Simulation summary

Q: What does SCAN+rVV10 give for ordered Zn0.5Hg0.5AsP [C2, #5] (C2 order with 50% unlike pairs) (remark: doubtful: it includes the strain energy of another functional's geometry)?
A: The energy relative to the C2 order with 67% unlike pairs is 2.491 meV/atom.